First-principles data

| compound | space group | theory | volume [Å³ per atom] |
|---|---|---|---|
| Li3LuRh4 | Cmmm | DFT (r2SCAN) | 14.0 |
| AlB2P3 | I-4m2 | DFT (PBE) | 14.5 |
| Ag3BeTeI3 | R3m | DFT (r2SCAN) | 32.1 |
| GdPd2P2 | I4/mmm | SevenNet-0 (machine-learned potential) | 17.0 |